According to GGA-PBEsol, rock salt NZr has an average linear thermal expansion coefficient at 300 K of 6.099 ×10⁻⁶ K⁻¹, a Grüneisen constant γ at 300 K of 1.779, a CP(T = 300 K) of 39.92 J/(mol K) and a S(298.15 K) of 37.30 J/(mol K). Experimentally, it has a linear thermal expansion coefficient of 7.2 10⁻⁶/K (B1 (NaCl)), a heat capacity of 40.44 J/(mol K) (298.15 K) and a standard entropy of 9.23 cal/(mol K) (298 K).
According to GGA-PBEsol, Cd4Te3Se in P-43m has an average linear thermal expansion coefficient at 300 K of 4.682 ×10⁻⁶ K⁻¹, a Grüneisen constant γ at 300 K of 0.501, a CP(T = 300 K) of 194.72 J/(mol K) and a S(298.15 K) of 371.60 J/(mol K).